| formula | symmetry | functional | result | experiment |
|---|---|---|---|---|
| pyrite-type SiAs2 | Pa-3, no. 205 | r2SCAN | G 56.2 GPa; Young's modulus of elasticity 140 GPa; Poisson's ratio (μ) 0.24; density ρ 5.32 g/cm^3; bulk modulus under hydrostatic loading 89.7 GPa; universal anisotropy index (5G_V/G_R + K_V/K_R − 6) 0.45 | SiAs2 (Pbam): density 4.3 g/cm³ |
| Zr3TaC4 | Pm-3m, no. 221 | r2SCAN | G 197 GPa; Young's modulus of elasticity 470 GPa | - |
| TlErS2 | R-3m, no. 166 | r²SCAN+rVV10 | G 31.6 GPa; Young's modulus of elasticity 79.5 GPa; Poisson's ratio (μ) 0.26; density ρ 7.19 g/cm^3; bulk modulus under hydrostatic loading 54.7 GPa; universal anisotropy index (5G_V/G_R + K_V/K_R − 6) 0.62 | density 6.9 g/cm³ (alpha-NaFeO2 type) |
| CuMg2AlSe4 | Pmn21 | r²SCAN+rVV10 | G 21 GPa; Young's modulus of elasticity 56 GPa | - |